Computed values

formula, symmetry, theory, result
Ca2LuSbO6, R-3, DFT-r2SCAN, 5p orbital population per Sb atom (occupied states) 1.1; Sb 5p-band center vs. VBM (occupied states) -4.25 eV; 2p orbital population per O atom (occupied states) 5.1; O 2p-band center vs. VBM (occupied states) -1.87 eV
YCm5N6, "C2/m, no. 12", DFT-r2SCAN, 4d orbital population per Y atom (occupied states) 1.4; centre of gravity of the occupied Y 4d states with respect to the Fermi energy -2.77 eV; Cm 6d PDOS per atom integrated over occupied states 1.5; centroid of the occupied Cm 6d PDOS (EF = 0) -2.89 eV; Cm 5f PDOS per atom integrated over occupied states 7.1; centroid of the occupied Cm 5f PDOS (EF = 0) -2.72 eV
Y8AsTe3S3, "R-3m, no. 166", r2SCAN+rVV10, 4d orbital population per Y atom (occupied states) 2.2; 4s orbital population per As atom (occupied states) 1.5; centre of gravity of the occupied As 4s states with respect to the Fermi energy -11.48 eV; 4p orbital population per As atom (occupied states) 3.9; centre of gravity of the occupied As 4p states with respect to the Fermi energy -3.40 eV; 5s orbital population per Te atom (occupied states) 1.6
Sr4Ag3Ga, Pmm2, DFT-r2SCAN, 4d orbital population per Ag atom (occupied states) 9.9; centre of gravity of the occupied Ag 4d states with respect to the Fermi energy -5.05 eV; 4s orbital population per Ga atom (occupied states) 1.7; centre of gravity of the occupied Ga 4s states with respect to the Fermi energy -5.87 eV; 4p orbital population per Ga atom (occupied states) 3.1; centre of gravity of the occupied Ga 4p states with respect to the Fermi energy -1.30 eV
C8H2Ag5N5O9, P-1, r2SCAN+rVV10, 2p orbital population per N atom (occupied states) 2.3; N 2p-band center vs. VBM (occupied states) -6.88 eV; 1s orbital population per H atom (occupied states) 0.6; H 1s-band center vs. VBM (occupied states) -6.41 eV
MnPtGe, "P-6m2, no. 187", DFT-r2SCAN, 4p orbital population per Ge atom (occupied states) 3.1; centre of gravity of the occupied Ge 4p states with respect to the Fermi energy -4.53 eV
RbSb2S4, "P-1, no. 2", r2SCAN+rVV10, 4p orbital population per Rb atom (occupied states) 6.0; Rb 4p-band center vs. VBM (occupied states) -10.71 eV; 5s orbital population per Sb atom (occupied states) 1.8; Sb 5s-band center vs. VBM (occupied states) -8.46 eV; 5p orbital population per Sb atom (occupied states) 2.5; 3p orbital population per S atom (occupied states) 4.6
Sr3ScSn6, "R-3c, no. 167", DFT-r2SCAN, 3d orbital population per Sc atom (occupied states) 1.8; centre of gravity of the occupied Sc 3d states with respect to the Fermi energy -1.47 eV; 5s orbital population per Sn atom (occupied states) 1.5; centre of gravity of the occupied Sn 5s states with respect to the Fermi energy -7.26 eV; 5p orbital population per Sn atom (occupied states) 3.1; centre of gravity of the occupied Sn 5p states with respect to the Fermi energy -2.08 eV
Li4HfS4, "C2/m, no. 12", DFT-r2SCAN, 5d orbital population per Hf atom (occupied states) 2.6; 3p orbital population per S atom (occupied states) 5.1; S 3p-band center vs. VBM (occupied states) -2.06 eV
Pt7GaGe2Bi2, "I4/mmm, no. 139", DFT-r2SCAN, 6p orbital population per Bi atom (occupied states) 3.0; centre of gravity of the occupied Bi 6p states with respect to the Fermi energy -3.56 eV
Tb3Mn3Ga2Si, "P-62m, no. 189", DFT-r2SCAN, 4p orbital population per Ga atom (occupied states) 2.7; centre of gravity of the occupied Ga 4p states with respect to the Fermi energy -1.68 eV; 3p orbital population per Si atom (occupied states) 3.5; centre of gravity of the occupied Si 3p states with respect to the Fermi energy -3.01 eV
Ba2LaInTe5, "Cmc2_1, no. 36", r2SCAN+rVV10, 5p orbital population per Ba atom (occupied states) 6.0; Ba 5p-band center vs. VBM (occupied states) -12.87 eV; 5d orbital population per La atom (occupied states) 1.9; 4f orbital population per La atom (occupied states) 0.2; La 4f-band center vs. VBM (occupied states) -0.89 eV; 5s orbital population per In atom (occupied states) 1.1
PbAmI4, "C2/m, no. 12", r2SCAN+rVV10, 5p orbital population per I atom (occupied states) 5.2; I 5p-band center vs. VBM (occupied states) -3.77 eV
Hf6FeSn2, P-62m, DFT-r2SCAN, 5p orbital population per Sn atom (occupied states) 3.0; centre of gravity of the occupied Sn 5p states with respect to the Fermi energy -3.08 eV
GdFeON, Pca21, DFT-r2SCAN, 2p orbital population per O atom (occupied states) 4.8; O 2p-band center vs. VBM (occupied states) -3.87 eV; 2p orbital population per N atom (occupied states) 4.3; N 2p-band center vs. VBM (occupied states) -3.67 eV
SrMnAsF, "P4/nmm, no. 129", DFT-r2SCAN, 2p orbital population per F atom (occupied states) 5.8; F 2p-band center vs. VBM (occupied states) -6.16 eV
Y3Au2Zn, P4/mmm, DFT-r2SCAN, 4d orbital population per Y atom (occupied states) 2.3; centre of gravity of the occupied Y 4d states with respect to the Fermi energy -2.32 eV; 5d orbital population per Au atom (occupied states) 9.6; centre of gravity of the occupied Au 5d states with respect to the Fermi energy -5.08 eV; 3d orbital population per Zn atom (occupied states) 9.9; centre of gravity of the occupied Zn 3d states with respect to the Fermi energy -7.24 eV
Ba4Ta3VO12, "Im-3m, no. 229", r2SCAN+U, 5p orbital population per Ba atom (occupied states) 5.9; centre of gravity of the occupied Ba 5p states with respect to the Fermi energy -14.16 eV; 5d orbital population per Ta atom (occupied states) 2.5; centre of gravity of the occupied Ta 5d states with respect to the Fermi energy -6.62 eV; 3d orbital population per V atom (occupied states) 3.4; centre of gravity of the occupied V 3d states with respect to the Fermi energy -2.27 eV
Sr4LaMn5O13, P2/m, r2SCAN+U, 2p orbital population per O atom (occupied states) 5.1; O 2p-band center vs. VBM (occupied states) -3.09 eV
ZnGeP, C2/m, DFT-r2SCAN, 3p orbital population per P atom (occupied states) 3.9; P 3p-band center vs. VBM (occupied states) -3.89 eV
MgRh, "C2/m, no. 12", DFT-r2SCAN, 4d orbital population per Rh atom (occupied states) 8.7; centre of gravity of the occupied Rh 4d states with respect to the Fermi energy -2.41 eV
CeRhAl, "Pnma, no. 62", DFT-r2SCAN, 5d orbital population per Ce atom (occupied states) 2.3; centre of gravity of the occupied Ce 5d states with respect to the Fermi energy -2.49 eV; 4f orbital population per Ce atom (occupied states) 1.1; centre of gravity of the occupied Ce 4f states with respect to the Fermi energy -0.67 eV; 4d orbital population per Rh atom (occupied states) 8.3; centre of gravity of the occupied Rh 4d states with respect to the Fermi energy -2.78 eV
WMn2Pt9, "P4/mmm, no. 123", DFT-r2SCAN, 5d orbital population per W atom (occupied states) 4.8; centre of gravity of the occupied W 5d states with respect to the Fermi energy -4.11 eV; 3d orbital population per Mn atom (occupied states) 5.4; centre of gravity of the occupied Mn 3d states with respect to the Fermi energy -2.96 eV; 5d orbital population per Pt atom (occupied states) 9.0; centre of gravity of the occupied Pt 5d states with respect to the Fermi energy -3.70 eV
Nb2Mn21C6, "Fm-3m, no. 225", DFT-r2SCAN, 4d orbital population per Nb atom (occupied states) 4.4; centre of gravity of the occupied Nb 4d states with respect to the Fermi energy -2.45 eV; 3d orbital population per Mn atom (occupied states) 5.7; centre of gravity of the occupied Mn 3d states with respect to the Fermi energy -2.72 eV; 2p orbital population per C atom (occupied states) 3.5; centre of gravity of the occupied C 2p states with respect to the Fermi energy -5.16 eV